- Fe3Co4Ge2 in P-3m1: PBEsol+SOC M_tot per f.u. 12.50 Bohr magnetons
- PbSnHfRuO6 in F-43m: PBEsol (remark: doubtful; another spin order may be lower) magnetic moment 2.00 μB/formula unit